DFT results

Calculations on Ti2NbNi3Cu3Al3 (Imm2) (at 10 GPa) with DFT (PBEsol) yield a computed energy band gap of 0.00 eV.